Simulation summary

ThY4N5 (I4/mmm) by Eliashberg theory (on r2SCAN's linear response, with PBEsol's spin-orbit correction) → Sommerfeld coefficient γ (r2SCAN, SOC-corrected where applicable) 3.95 mJ/(mol K²), anisotropic Eliashberg Tc with the r2SCAN functional (incl. SOC correction, if any) 0.0 K, electron-phonon coupling constant λ 0.24, superconducting transition temperature from isotropic Eliashberg theory 0.0 K, product λ⟨ω²⟩ of EPC constant and mean square phonon frequency in r2SCAN, with any SOC correction 389 meV², logarithmic moment ω_log of the Eliashberg spectral function at the r2SCAN level, after any spin-orbit correction 34.4 meV
Ti3Ta2B6 (Cmmm) by Eliashberg theory (on r2SCAN's linear response, with PBEsol's spin-orbit correction) → Sommerfeld coefficient γ (r2SCAN, SOC-corrected where applicable) 9.67 mJ/(mol K²), anisotropic Eliashberg Tc with the r2SCAN functional (incl. SOC correction, if any) 0.0 K, electron-phonon coupling constant λ 0.27, superconducting transition temperature from isotropic Eliashberg theory 0.0 K, product λ⟨ω²⟩ of EPC constant and mean square phonon frequency in r2SCAN, with any SOC correction 750 meV², logarithmic moment ω_log of the Eliashberg spectral function at the r2SCAN level, after any spin-orbit correction 38.6 meV
Al2CuLi5 (Pbam) by r2SCAN with the coupling to phonons → Sommerfeld coefficient γ (r2SCAN, SOC-corrected where applicable) 9.40 mJ/(mol K²)